Computed values

At the DFT (r2SCAN) level, AlSi3N5 (P21/c) shows a unit cell volume of 385.2 Å³ and a number of formula units Z of 4. According to PET-OMAD-S+D3(BJ) (machine-learned potential), BeZn₃Se₄ (P4̄3m, no. 215) has a unit cell volume (Z = 1) of 161.8 Å³ and a volume per atom of 20.22 Å³. At the MACE-MPA-0 (machine-learned potential) level, Sn₃Cd₃Se₅Te (P3m1, no. 156) shows a unit cell volume of 318.2 Å³ and a number of atoms in the cell of 12. At the DFT (r2SCAN) level, Sr₂Sn (Pnma, no. 62) shows a unit cell volume (12 atoms) of 459.6 Å³ and a volume per atom of 38.30 Å³. At the DFT (r2SCAN) level, NdSmAl₂O₆ (R32, no. 155) shows a unit cell volume (hexagonal axes, 30 atoms) of 315.0 Å³. According to DFT (r2SCAN), C14 LaOs₂ has a unit cell volume of 230.0 Å³, a number of formula units Z of 4 and a volume per atom of 19.17 Å³. According to DFT (r2SCAN), PtCdAs2P4 (Pnnn) has a unit cell volume of 643.8 Å³, a number of atoms in the cell of 32 and a volume per atom of 20.12 Å³. According to DFT (PBEsol), Nb₆AlGaC₂ (Amm2, no. 38) has a unit cell volume of 292.9 Å³ and a number of atoms in the cell of 20. At the DFT (PBEsol) level, Mo shows a unit cell volume of 30.71 Å³ and a number of atoms in the cell of 2. According to DFT (PBEsol), PdPb₄ (Ccce, no. 68) has a unit cell volume (20 atoms) of 534.5 Å³. According to TPSS, Nb5TaC3N3 (P3m1) has a unit cell volume (Z = 1) of 131.3 Å³ and a volume per atom of 10.94 Å³. According to DFT-LDA, PbSi₃O₈ (P2/m, no. 10) has a unit cell volume (12 atoms) of 108.7 Å³.